Simulation summary

- half-Heusler NiYSb, nickel vacancy, under the most favorable growth conditions for the defect: r2SCAN with HSE06 band edges formation energy with Fermi level in mid gap 0.15 eV
- Cu2La3 (I4/mmm, #139): LDA (remark: doubtful: it includes the strain energy of another functional's geometry) formation energy -0.04 eV per atom